First-principles data

inverse spinel Fe2CuO4 [Imma], lattice parameters and atomic positions from r2SCAN+U | PBEsol+U (remark: on the structure from r²SCAN+U) | electronic permittivity 7.51